Simulation summary

We ran r2SCAN meta-GGA on orthorhombic Zr₃InS (Cmcm, orthorhombic) and found that its C44 is 39.8 GPa, its C55 is 61.0 GPa and its C66 is 93.5 GPa. When orthorhombic Y₄CoTe (Pnma, orthorhombic) is calculated with r2SCAN meta-GGA, the C11 is 93.2 GPa, the C12 is 44.3 GPa, the C13 is 29.9 GPa, the C22 is 90.6 GPa, the C23 is 40.9 GPa and the C33 is 81.3 GPa. When Sr2Sb2O2S3 (C2/m) is calculated with r2SCAN meta-GGA, the C11 is 74.7 GPa, the C12 is 34.2 GPa, the C13 is 29.4 GPa, the C22 is 113 GPa, the C23 is 23.3 GPa and the C33 is 88.1 GPa. We ran r2SCAN+rVV10 on monoclinic SnSe₅ (C2/m, monoclinic) and found that its C46 is -0.6 GPa. We ran r2SCAN meta-GGA on VCoPd6 (P4/mmm) and found that its C11 is 230 GPa, its C12 is 161 GPa, its C13 is 158 GPa, its C33 is 231 GPa, its C44 is 91.6 GPa and its C66 is 105 GPa. We ran r2SCAN+rVV10 on triclinic C₂H₆BiN₉OS (P-1, triclinic) and found that its C44 is 15.2 GPa, its C55 is 12.3 GPa, its C66 is 16.1 GPa, its C14 is 1.1 GPa, its C15 is -6.4 GPa and its C16 is 0.7 GPa. When FeCo4Ga (C2/m) is calculated with r2SCAN meta-GGA, the C46 is 2.0 GPa. We ran r2SCAN meta-GGA on Co7Sn8 (P2/m) and found that its C46 is -7.4 GPa. We ran r2SCAN meta-GGA on Sc6Mg2CO (Fm-3m) and found that its C11 is 130 GPa, its C12 is 66.7 GPa and its C44 is 77.9 GPa. When orthorhombic Ba₃Sr₃Ag₄ (Amm2, orthorhombic) is calculated with r2SCAN meta-GGA, the C11 is 31.6 GPa, the C12 is 18.3 GPa, the C13 is 17.3 GPa, the C22 is 34.6 GPa, the C23 is 13.2 GPa and the C33 is 32.4 GPa. When RuMo2Te4 (P-1) is calculated with r2SCAN+rVV10, the C45 is 1.4 GPa, the C46 is 0.3 GPa and the C56 is 0.2 GPa. When triclinic C₄H₅IN₄O₂ (P-1, triclinic) is calculated with r2SCAN+rVV10, the C44 is 8.0 GPa, the C55 is 9.5 GPa, the C66 is 6.0 GPa, the C14 is -1.8 GPa, the C15 is -1.1 GPa and the C16 is 0.1 GPa. When triclinic Pb₄Zr₃TiO₁₂ (P1, triclinic) is calculated with r2SCAN meta-GGA, the C45 is 1.0 GPa, the C46 is -1.8 GPa and the C56 is 29.5 GPa. We ran r2SCAN+rVV10 on triclinic Ti₂Se₉ (P-1, triclinic) and found that its C24 is 7.8 GPa, its C25 is 5.4 GPa, its C26 is 5.3 GPa, its C34 is 9.6 GPa, its C35 is 8.3 GPa and its C36 is 5.8 GPa. We ran r2SCAN meta-GGA on triclinic Rb₂Pb₄O₇ (P-1, triclinic) and found that its C45 is -0.2 GPa, its C46 is -0.1 GPa and its C56 is -3.2 GPa. We ran r2SCAN meta-GGA on monoclinic CaAs₂ (P2₁/m, monoclinic) and found that its C44 is 38.8 GPa, its C55 is 23.7 GPa, its C66 is 41.1 GPa, its C15 is -7.5 GPa, its C25 is 4.3 GPa and its C35 is -5.1 GPa.